Simulation summary

LaCoSb2 (space group #129)
functional: PBEsol
remark: other calculations of this phase find no net moment
magnetic moment per formula unit: 0.78 μB

Mg2Cd2TeSe3 (space group #5)
functional: r²SCAN+rVV10
magnetic moment per formula unit: 0.00 μB

KMg(CO3)F (space group #174)
functional: r2SCAN
magnetic moment per formula unit: 0.00 μB

VO(OH) (space group Pca21)
functional: r²SCAN+rVV10
magnetic moment per formula unit: 2.0 μB